{"formula": "Cs2SnIBr5", "sg": "I4mm", "xc": "r²SCAN+rVV10", "mean energy of the filled iodine 5p states measured from the valence band edge [eV]": -1.00, "Br 4p orbital occupancy per atom": 5.5, "mean energy of the filled bromine 4p states measured from the valence band edge [eV]": -1.60}
{"formula": "Ca2Ni7GaP3", "sg": "I-4m2", "xc": "DFT-r2SCAN", "real part ε1 of the complex permittivity for 633 nm light": -4.3, "ε2 at 633 nm": 15}
{"formula": "Na5NdW4O16", "sg": "I4_1/a", "xc": "r²SCAN shifted to the HSE06 gap", "long-wavelength refractive index": 1.82, "high-frequency dielectric constant": 3.32, "optical constant n at 589 nm": 1.85, "long-wavelength refractive-index anisotropy": 0.004, "birefringence at 589 nm": 0.004, "Abbe value": 39, "lab value": "refractive index = 1.75 (tetragonal)"}
{"formula": "C12H22O4Pb", "sg": "P-1", "xc": "r²SCAN+rVV10", "stiffness matrix element C44 [GPa]": 5.2, "stiffness matrix element C55 [GPa]": 9.2, "stiffness matrix element C66 [GPa]": 4.2, "stiffness matrix element C14 [GPa]": -0.4, "stiffness matrix element C15 [GPa]": -1.2, "stiffness matrix element C16 [GPa]": 0.8}
{"formula": "Sc3Mg2Pd2", "sg": "C2/m", "xc": "DFT-r2SCAN", "ratio of absorption cross-section to particle volume for a small sphere suspended in water at wavelengths of 400 to 700 nm [μm²/μm³]": 24, "ratio of absorption cross-section to particle volume for a small sphere suspended in water at wavelengths of 700 to 1350 nm [μm²/μm³]": 6.0}
{"formula": "rock-salt EuO", "xc": "BEEF-vdW", "shear modulus of a randomly oriented polycrystal [GPa]": 59.1, "isotropic modulus of elasticity E [GPa]": 146, "ν (polycrystalline)": 0.231, "elastic modulus C11 [GPa]": 183, "elastic modulus C12 [GPa]": 44.0, "elastic modulus C13 [GPa]": 44.0, "lab value": "C11 = 192 GPa (78 K), C12 = 42.5 GPa (78 K)"}
{"formula": "Hf2Ge0.25Ni0.75", "sg": "I4/mcm", "case": "configurationally random alloy", "xc": "DFT-r2SCAN", "alloy mixing energy E_mix [meV atom⁻¹]": 30.4, "regular solution parameter Ω [eV per shared site]": 0.486, "D_calc [g cm⁻³]": 12.77, "relative volume of mixing ΔV_mix/V_Vegard [%]": 0.5}
{"formula": "MnTiO3", "sg": "R-3c", "xc": "r²SCAN+U", "mean atoms-in-molecules (AIM) charge on Mn [e]": 1.54, "mean atoms-in-molecules (AIM) charge on Ti [e]": 2.40, "mean atoms-in-molecules (AIM) charge on O [e]": -1.31}
{"formula": "Cr2Ni3Pt3", "sg": "Pmmm", "xc": "DFT-r2SCAN", "Drude plasma frequency [eV]": 4.36, "rms Fermi velocity ⟨v_F²⟩^(1/2) [×10⁵ m/s]": 2.88, "λ × ρ0 [×10⁻¹⁶ Ω m²]": 9.14, "plasma frequency along the direction where it is lowest [eV]": 3.64, "maximum plasma frequency [eV]": 4.72, "resistivity–mean free path product along the best axis [×10⁻¹⁶ Ω m²]": 7.94}
{"formula": "GaAl4P5", "sg": "Imm2", "case": "point defect v(Ga)", "xc": "DFT-HSE06", "triple acceptor level (2-/3-) above Ev [eV]": 1.76, "triple acceptor level (2-/3-) below Ec [eV]": 0.51}
{"formula": "F-43m TiPtSn(100) deposited on Fm-3m SnF3(100)", "xc": "r²SCAN+rVV10", "separation work [J/m2]": 0.894, "closest atomic contact across the interface [Å]": 2.02, "interface dipole [eV]": -0.750}
{"formula": "ScAg8", "sg": "I4/mmm", "xc": "DFT-PBEsol", "average volume per atom [Å^3/atom]": 17.1}
{"formula": "Sr3NiPtO6 (01-12) surface", "sg": "R-3c", "case": "O-terminated, with Sr beneath, from the bulk band edges", "xc": "DFT-HSE06", "surface ionization potential [eV]": 5.74}
{"formula": "Rb2TlZnCl5", "sg": "I4/mcm", "xc": "r²SCAN+rVV10", "Zn–Cl nearest-neighbor distance [Å]": 2.25, "Rb–Cl nearest-neighbor distance [Å]": 3.18, "Tl–Cl nearest-neighbor distance [Å]": 3.46}
{"formula": "RuAl3", "sg": "P42/mnm", "xc": "DFT-r2SCAN", "magnetic moment [Bohr magnetons per atom]": 0.00}
{"formula": "Fe13CoIr2", "sg": "P4/mmm", "xc": "DFT (LDA)", "density of electronic states g(E) within roughly 0.4 eV on either side of the Fermi level [states/eV per atom]": 1.003, "spin polarisation of the electronic states near the Fermi level [%]": 1.77, "maximum local spin moment [μ_B]": 2.479}